First-principles data

Task: estimate the DFT (r2SCAN) result for Ba2Au2Al6Ge3 (I4mm).
Answer: wavelength (dip in reflectance) 660 nm and reflectance (dip in reflectance) 44 %

Task: estimate the DFT (r2SCAN) result for NbRuPt (Cmcm).
Answer: wavelength (dip in reflectance) 460 nm and reflectance (dip in reflectance) 58 %

Task: estimate the DFT (r2SCAN) result for Zr3CN2 (Immm).
Answer: wavelength (dip in reflectance) 460 nm and reflectance (dip in reflectance) 13 %

Q: What does DFT (r2SCAN) give for Ba2Sr3Al9 (R-3m)?
A: The wavelength (dip in reflectance) is 670 nm and the reflectance (dip in reflectance) is 53 %.

Q: What does DFT (r2SCAN) give for Hf3Zr4P8 (C2/m)?
A: The wavelength (dip in reflectance) is 510 nm and the reflectance (dip in reflectance) is 34 %.

Q: What does r2SCAN+rVV10 give for Cs2ScTe3 (Cmcm)?
A: The wavelength (dip in reflectance) is 570 nm and the reflectance (dip in reflectance) is 16 %.

Task: estimate the DFT (r2SCAN) result for YPd3Au2 (Cmmm).
Answer: wavelength (dip in reflectance) 400 nm and reflectance (dip in reflectance) 45 %

Task: estimate the DFT (r2SCAN) result for Ti3Sn (Pm-3m).
Answer: wavelength (dip in reflectance) 400 nm and reflectance (dip in reflectance) 41 %